Cmcm NbB(001) on I4/mmm Pr2O2Te(101) was studied in r2SCAN+rVV10 with HSE06 band edges (remark: this method failed a lab check: a barrier's change between two metals on one substrate; 4f levels left out), where its n-SBH equals 0.67 eV and its p-SBH equals 1.57 eV. a ruthenium dioxide/6H-SiC(000-1) stack was studied in r2SCAN with HSE06 band edges (remark: this method failed its lab check), where its n-SBH equals 1.90 eV and its p-SBH equals 1.01 eV. Within r2SCAN+rVV10 with HSE06 band edges, the H-phase Ti2AlN(0001)/cubic potassium chloride (100) interface, lattice match 2 (remark: this method failed a lab check: a barrier's change between two metals on one substrate) is found to have an n-SBH of 1.28 eV and a p-SBH of 5.32 eV. Within r2SCAN with HSE06 band edges, an iridium/Cd2SeTe(110) stack (remark: this method failed a lab check: a barrier's change between two contacts on one III–V crystal; this method failed a lab check: a barrier's change between two nitrides or other such compounds on Si or Ge) is found to have an n-SBH of -0.31 eV and a p-SBH of 1.41 eV. Within r2SCAN+rVV10 with HSE06 band edges, the fcc cobalt(110)/orthorhombic Sr2PdO3(001) interface (remark: this method failed a lab check: a barrier's change between two metals on one substrate) is found to have an n-SBH of 0.42 eV and a p-SBH of 1.61 eV. Within r2SCAN with HSE06 band edges, an YIr/aluminum phosphide (001) stack (remark: this method failed its lab check) is found to have an n-SBH of 0.37 eV and a p-SBH of 1.88 eV. Within r2SCAN+rVV10 with HSE06 band edges, the hexagonal cobalt(10-10)/monoclinic scandium disilicate (110) interface (remark: this method failed a lab check: a barrier's change between two metals on one substrate) is found to have an n-SBH of 1.77 eV and a p-SBH of 4.61 eV. Within r2SCAN+rVV10 with HSE06 band edges, the palladium(111)/tetragonal zirconia-type zirconia(101) interface is found to have an n-SBH of 2.50 eV. Within r2SCAN+rVV10 with HSE06 band edges, the orthorhombic YGe(001)/rhombohedral boron subphosphide (01-12) interface (remark: this method failed a lab check: a barrier's change between two metals on one substrate) is found to have an n-SBH of 1.12 eV and a p-SBH of 2.09 eV. Within r2SCAN+rVV10 with HSE06 band edges, Fm-3m LaBi(100) on Pnma NaMgF3(101) (remark: this method failed a lab check: a barrier's change between two metals on one substrate) is found to have an n-SBH of 2.75 eV and a p-SBH of 6.86 eV. an Y5Si3/silicon(100) stack, with segregated Be was studied in r2SCAN with HSE06 band edges (remark: this method failed its lab check), where its n-SBH equals 0.26 eV and its p-SBH equals 0.86 eV. the face-centered cubic palladium(100)/B3 aluminum antimonide (100) interface was studied in r2SCAN+rVV10 with HSE06 band edges (remark: this method failed a lab check: a barrier's change between two metals on one substrate), where its n-SBH equals 1.10 eV and its p-SBH equals 0.457 eV. Within r2SCAN+rVV10 with HSE06 band edges, Im-3m Mo(100) on I4/mmm Ba2ZrO4(001) (remark: this method failed a lab check: a barrier's change between two metals on one substrate) is found to have an n-SBH of 0.50 eV and a p-SBH of 4.11 eV. Within hybrid DFT (HSE06), H as an interstitial at the interface of Pt(110) on β-Ga2O3(100) (1.89×10¹⁴ per cm²) (remark: a lone dopant may differ; an idealized interface; the same calculation in r2SCAN failed its lab check on Si and Ge) is found to have an electron injection barrier at the contact of 0.80 eV and a φB,p of 3.39 eV. Within r2SCAN with HSE06 band edges, NbSi2 on Ge(111) is found to have an n-SBH of 0.58 eV and a p-SBH of 0.07 eV. the cubic ZrRu(110)/cubic lanthanum oxide (110) interface was studied in r2SCAN+rVV10 with HSE06 band edges (remark: this method failed a lab check: a barrier's change between two metals on one substrate), where its n-SBH equals 0.998 eV and its p-SBH equals 3.91 eV. the hexagonal titanium(0001)/cubic sodium bromide (100) interface, lattice match 2 was studied in r2SCAN+rVV10 with HSE06 band edges (remark: this method failed a lab check: a barrier's change between two metals on one substrate), where its n-SBH equals 0.583 eV and its p-SBH equals 4.75 eV. the hexagonal vanadium aluminum carbide (0001)/chalcopyrite magnesium germanium arsenide (001) interface was studied in r2SCAN+rVV10 with HSE06 band edges (remark: this method failed a lab check: a barrier's change between two metals on one substrate), where its n-SBH equals 1.20 eV and its p-SBH equals 0.311 eV. the chromium(110)/zinc tungstate (010) interface was studied in r2SCAN+rVV10 with HSE06 band edges, where its n-SBH equals 0.67 eV. a VIr/H-terminated diamond(111) stack was studied in r2SCAN with HSE06 band edges (remark: this method failed its lab check), where its n-SBH equals 4.42 eV and its p-SBH equals 0.88 eV. Within r2SCAN+rVV10 with HSE06 band edges, P63/mmc AuSn(0001) on Immm CsO(010) (remark: this method failed a lab check: a barrier's change between two metals on one substrate) is found to have an n-SBH of 2.38 eV and a p-SBH of 0.84 eV. Within r2SCAN with HSE06 band edges, an YIr2/diamond(110) stack (remark: this method failed its lab check) is found to have an n-SBH of 4.19 eV and a p-SBH of 1.11 eV. Within hybrid DFT (HSE06), As in place of Ge at the interface of Al(001) on Ge(001) (1.55×10¹⁴ per cm²) (remark: an idealized interface; the same calculation in r2SCAN failed its lab check) is found to have an electron injection barrier at the contact of 0.38 eV and a φB,p of 0.37 eV. the hexagonal cobalt(10-10)/orthorhombic magnesium orthosilicate (100) interface was studied in r2SCAN+rVV10 with HSE06 band edges (remark: this method failed a lab check: a barrier's change between two metals on one substrate), where its n-SBH equals 2.98 eV and its p-SBH equals 3.81 eV.